First-principles data

Crystal & Symmetry & Theory & Result \\
\hline
cubic Zr$_{6}$GeSb & #200 & LDA & unit cell volume (8 atoms) 161.2 Å³ \\
scheelite-type BaWO4 & I41/a & PET-OMat-S (machine-learned potential) & unit cell volume 424.3 Å³; number of atoms in the cell 24 \\
tetragonal GaFe$_{7}$ & #139 & HSE06 & unit cell volume (16 atoms) 202.3 Å³ \\
orthorhombic Cr$_{7}$C$_{3}$ & - & RPBE & unit cell volume (40 atoms) 381.6 Å³; volume per atom 9.540 Å³ \\